Formula, Space group, System, Functional, Remark, Result
Sc₆RuGa₂, P-62m, -, r²SCAN, -, volume scaling exponent of the magnetic moment 0.81; incompressibility K 79.9 GPa
B2 ScRh, -, -, r²SCAN, -, bulk modulus 151 GPa
CePuO₅, C2/c, -, r²SCAN, -, n-type DOS effective mass 13 m0; effective conduction band density of states (300 K) 1.2e+21 cm⁻³; ΔE to next CB (same spin) 0.00 eV; ΔE from CBM to opposite-spin CBM 0.30 eV; effective hole mass 3.8 m0; density of states effective mass of holes 2.4 m0
Cs₂PtBr₂Cl₄, I4/mmm, -, r2SCAN+rVV10 shifted to the HSE06 gap, -, calculated absorption onset relative to the band gap 0.70 eV; direct absorption edge (α = 10 μm⁻¹) 3.52 eV; α_dir(589 nm) 0.00 per μm; η_max of an ideal 0.5 μm thick solar cell (direct transitions only) 2.5 %
Y4Ir3Au, P4/mmm, -, r²SCAN, -, L* (CIELAB colour) 72; CIELAB red-green coordinate a* 7; colour coordinate b* 8; chroma (C*_ab) 11
Pm-3m cesium bromide (110)/P-4m2 InGaSb₂ (112) [zincblende (110)] junction, -, -, r2SCAN+rVV10, -, ideal work of separation 0.264 J/m²; minimum distance across the interface d_min 2.89 Å; interface dipole -1.58 eV
Ga2Al2GeO8, C2/m, at 600 K, r²SCAN, -, median group velocity of heat-carrying phonons along the direction of highest thermal conductivity 3.3 km/s; median heat-carrier lifetime in the most thermally conductive direction 2.7 ps
Cs₂(NO₂)(NO₃), Ima2, -, r2SCAN+rVV10, -, E_form -1.09 eV per atom
K₂EuGeSe₅, P2₁/c, -, optB86b-vdW, in its own antiferromagnetic order, magnetization M 0.00 μB/atom
Ba₃Al₃Ge₂SbO₁₄, P321, fixed Ba₃Ga₃Ge₂SbO₁₄ cell, r²SCAN, -, static relative permittivity 9.6
IrO(Se₂O₅)(SeO₃), Cc, -, r2SCAN+rVV10 shifted to the HSE06 gap, -, static index of refraction (electronic only) 3.10; electronic dielectric constant 9.59; index of refraction at 589 nm 2.36; static electronic birefringence 0.851; Δn at 589 nm 1.009; direct absorption edge (α = 1 μm⁻¹) 1.07 eV
Cd₃SSe₂, I-4m2, -, Stillinger-Weber (force field), -, lowest q = 0 optical phonon frequency ν_opt (minus sign if imaginary) 87.55 cm-1
Ca₄Bi₁.₄₆₇Sb₀.₅₃₃O, I4/mmm, randomly substituted solid solution, r2SCAN+rVV10, -, ⟨d_NN(Ca–Bi)⟩ 3.31 Å; ⟨d_NN(Ca–Sb)⟩ 3.28 Å
Tl₃Cr₂USe₆, C2/m, -, r2SCAN+rVV10, -, chromium electric field gradient (V_zz) -0.44 ×10²¹ V/m²; η_Q(Cr) 0.24; Cr NQCC (absolute value) 1.58 MHz; highest nuclear quadrupole resonance frequency of chromium 0.798 MHz
1L zirconium triselenide supported on iridium oxide (110), -, -, r2SCAN+rVV10 with HSE06 band edges, "the sheet didn't stay whole; this method failed a lab check: a barrier's change between two contacts, against spectra", Schottky barrier to the conduction band 0.391 eV; Schottky barrier to the valence band 0.833 eV
ZnAlCr₄S₈, F-43m, -, r²SCAN, -, maximum phonon wavenumber 409 cm-1; average phonon wavenumber 249 cm-1; θ_D (from mean phonon frequency) 478 K; maximum phonon gap 11 cm-1; zero-point energy correction 46.4 meV/atom; c_V(298 K) 0.550 kJ/(kg K)
Cs₄HClBr₂, P2/m, -, r²SCAN, -, lowest q = 0 optical phonon frequency ν_opt (minus sign if imaginary) 26.09 cm-1
Ni₂NbBO₆, Pnma, 300 K, r2SCAN+U, -, intragranular κ_lat along the a axis (grain size 100 nm) 5.3 W/(m·K); κ_L ∥ b (within one 100 nm grain) 5.1 W/(m·K); intragranular κ_lat along the c axis (grain size 100 nm) 6.0 W/(m·K)
LaNiCd, Cmcm, -, GGA-PBEsol, -, mass density 7.95 g cm⁻³; E_compound − E_competing phases 19 meV/atom; total DOS at the Fermi energy 0.67 per eV per atom
InRhO₃ perovskite, -, -, r²SCAN, -, maximum polar LO phonon wavenumber 691 cm-1
Zr3Ga3Al, C2/m, -, r²SCAN, -, aluminum electric field gradient (V_zz) 1.52 ×10²¹ V/m²; η_Q(Al) 0.46; Al NQCC (absolute value) 5.38 MHz; highest nuclear quadrupole resonance frequency of aluminum 1.56 MHz
MgB2O4, I-4, -, r²SCAN, -, V/N 8.3 Å3/atom
KMgP, P4/nmm, -, r²SCAN, -, magnetization M 0.00 μB/atom
In3Ga2As4Sb, R3m, at 1.5 GPa, GGA-PBEsol, without LO-TO splitting, top zone-centre optical mode 259 cm-1